Q: What does r2SCAN, static, by perturbation theory give for WTeO5 (P2_1, No. 4)?
A: The static powder d_eff is 5.42 pm/V and the static SHG d_max (parallel polarizations) is 8.90 pm/V.